First-principles data

rev-vdW-DF2 predicts that Mo₃WTe₈ (#44) (remark: without LO-TO splitting) has a highest zone-center phonon frequency of 278 cm⁻¹.